Simulation summary

| Compound | Space group | Method | Result |
|---|---|---|---|
| triclinic V₄O₂H₇F | P1 | PET-OMat-S (machine-learned potential) | unit cell volume (Z = 1) 148.4 Å³ |
| CuAu-I GaAlAs₂ | - | DFT (PBEsol) | unit cell volume 91.27 Å³; number of formula units Z 1 |
| Zr2Pb | I4/mmm | r2SCAN meta-GGA | unit cell volume 282.7 Å³; number of atoms in the cell 12 |
| orthorhombic InGa₂Al₂P₅ | C222₁ | HSE06 hybrid DFT | unit cell volume 855.6 Å³; number of formula units Z 4; volume per atom 21.39 Å³ |
| Rh4BiP3S4 | R3 | PET-OMAD-S+D3(BJ) (machine-learned potential) | unit cell volume (hexagonal axes, Z = 3) 557.4 Å³; volume per atom 15.48 Å³ |
| orthorhombic CaY₂Te₄ | Cmcm | r²SCAN+rVV10 | unit cell volume (Z = 4) 925.1 Å³ |
| orthorhombic In₂GaAl₂Sb₅ | Imm2 | DFT (PBE) | unit cell volume 650.8 Å³; number of atoms in the cell 20 |
| hexagonal BaAu₂ | P6/mmm | PET-OMat-S (machine-learned potential) | unit cell volume (Z = 1) 88.15 Å³ |
| tetragonal La₅ZnGa₂ | I4/mcm | r2SCAN meta-GGA | unit cell volume (Z = 4) 958.4 Å³ |
| tetragonal SrCd₂In | I4/mcm | r2SCAN meta-GGA | unit cell volume (16 atoms) 450.4 Å³ |
| BaPdAgGa | R3m | DFT (PBEsol) | unit cell volume (hexagonal axes) 290.2 Å³; number of atoms in the cell 12; volume per atom 24.18 Å³ |
| rhombohedral FeMn₃Si₄ | R3 | SevenNet-l3i5 (machine-learned potential) | unit cell volume (hexagonal axes) 274.2 Å³; number of atoms in the cell 24; volume per atom 11.42 Å³ |
| LaAg8Zn4 | I4/mmm | r2SCAN meta-GGA | unit cell volume 461.2 Å³; number of formula units Z 2 |
| cubic Th₃Pd₃Sb₄ | I-43d | r2SCAN meta-GGA | unit cell volume (Z = 4) 974.8 Å³; volume per atom 24.37 Å³ |
| triclinic MgGa₂Te₂Se₂ | P1 | r²SCAN+rVV10 | unit cell volume (Z = 1) 199.4 Å³ |
| β-lithium aluminide | Fd-3m | r²SCAN+D3(BJ) | unit cell volume (Z = 8) 248.5 Å³ |